According to optB88-vdW, Au1 Cu3 Ni2 [P4/mmm, No. 123] has a cell volume of 75.26 Å³ and a number of formula units Z of 1. According to PBE, Ga1 H1 Si1 Sr1 [P3m1, No. 156] has a cell volume of 76.70 Å³, a number of formula units Z of 1 and a volume per atom of 19.18 Å³. At the r2SCAN+rVV10 level, Br1 H2 Rb1 S1 [Pmma, No. 51] shows a cell volume (Z = 2) of 266.9 Å³. According to HSE06, Ag2 K2 Te4 Zr1 [C222, No. 21] has a cell volume of 625.2 Å³, a number of atoms in the cell of 18 and a volume per atom of 34.73 Å³. According to PBEsol, Cd1 Hg1 Se3 Zn1 [Cc, No. 9] has a cell volume (Z = 4) of 629.3 Å³. According to PBEsol, O8 Pb2 Zr3 [C2/m, No. 12] has a cell volume of 406.1 Å³, a number of formula units Z of 2 and a volume per atom of 15.62 Å³. At the AM05 level, AlB2-type MgB2 [P6/mmm] shows a cell volume of 28.89 Å³ and a number of formula units Z of 1. At the PBEsol level, Cl2 Li5 N1 [Immm, No. 71] shows a cell volume of 241.3 Å³, a number of formula units Z of 2 and a volume per atom of 15.08 Å³. At the LDA level, lead zirconate [P4mm, No. 99] shows a cell volume (5 atoms) of 70.65 Å³ and a volume per atom of 14.13 Å³. At the r2SCAN level, Ge1 P1 S1 [Pnma, No. 62] shows a cell volume of 559.2 Å³, a number of formula units Z of 8 and a volume per atom of 23.30 Å³. At the PBE level, K2 Se3 Zr1 [Cmc2_1, No. 36] shows a cell volume (24 atoms) of 807.8 Å³. According to LDA, Al3B3P4As2 [P3m1] has a cell volume (12 atoms) of 193.9 Å³ and a volume per atom of 16.16 Å³. At the r2SCAN+D3(BJ) level, S2 Sn1 Te2 V1 [P3m1, No. 156] shows a cell volume (Z = 1) of 148.3 Å³ and a volume per atom of 24.72 Å³. According to PBEsol, Pb1 S1 Sn4 Te4 [I4/mmm, No. 139] has a cell volume of 599.5 Å³ and a number of atoms in the cell of 20. At the PET-OMAD-S (machine-learned potential) level, Bi3 Ca2 K5 [I4/mmm, No. 139] shows a cell volume of 802.4 Å³ and a number of atoms in the cell of 20. At the vdW-DF2 level, B2 O10 Pb4 S1 [P2_1/c, No. 14] shows a cell volume of 1083 Å³ and a number of atoms in the cell of 68.